Simulation summary

## Bi3CuO5 (space group P21/m)
r2SCAN+U+rVV10 results
net spin moment: 0.00 μB per atom

## Y₆Rh₅In (space group #71)
r²SCAN results
wavelength of the dip in reflectivity: 460 nm
reflectivity at the dip wavelength: 36 %

## B1 RbF(100) slab, RbF termination above RbF
r²SCAN results
energy of filled surface states above the top of the valence band: 0.14 eV
isotropic part of the surface stress tensor (positive for tension): 0.5 N/m

## Li17RhTa18O36 (space group P-3m1)
r²SCAN results
density: 9.68 g cm⁻³
decomposition energy ΔE_d (compound minus competing phases): 82 meV/atom
E_coh: 6.35 eV atom⁻¹

## KGeAs (space group #186)
r2SCAN+rVV10 shifted to the HSE06 gap results
static refractive index n(0): 3.05
high-frequency relative permittivity: 9.29
real part of the complex refractive index at 589 nm: 3.68
birefringence Δn at long wavelengths: 0.413
optical anisotropy Δn (589 nm): 1.058
absorption threshold for vertical transitions at α = 1 μm⁻¹: 1.23 eV

## Zr₂RuPtSb₂ (space group #122), at 600 K
r²SCAN results
κ_L along a in a single 100 nm grain: 4.0 W/(m K)
lattice thermal conductivity along the b axis within a single 100 nm grain: 4.0 W/(m K)
c-axis κ_ph within one 100 nm crystallite: 3.6 W/(m K)

## ZrNi₆Al (space group #123), at 16 GPa
MACE-MPA-0 (machine-learned potential) results
wavenumber of the lowest-lying optical phonon at the Brillouin zone centre (negative if imaginary): 138.9 cm⁻¹

## Pb₄Al₆O₁₂Te (space group #217), temperature: 300
r²SCAN results
c-axis lattice thermal conductivity at 300 K from the Boltzmann transport equation with r2SCAN: 1.35 W/(m K)